Calculated properties

| Crystal | Space group | Theory | Result |
|---|---|---|---|
| orthorhombic Ta4BeB3 | Amm2 | DFT-r2SCAN | atomic volume 11.6 Å3/atom |
| orthorhombic BaNi2In8O15 | Cmc2_1 | r2SCAN+U | number of 5p electrons per indium atom in filled states 0.7; centroid of the occupied In 5p PDOS (E_VBM = 0) -3.14 eV; number of 2p electrons per oxygen atom in filled states 5.0; centroid of the occupied O 2p PDOS (E_VBM = 0) -2.17 eV |
| CrMn4Co10Ge5 | R-3m | DFT-r2SCAN | Cr local moment 2.09 μ_B |
| monoclinic BaSr7Cu3Co5O24 | Cm | DFT-HSE06 | max. abs. magnetic moment per Co atom (within atomic spheres) 2.55 μ_B; max. abs. magnetic moment per Cu atom (within atomic spheres) 0.70 μ_B; max. abs. magnetic moment per O atom (within atomic spheres) 0.14 μ_B |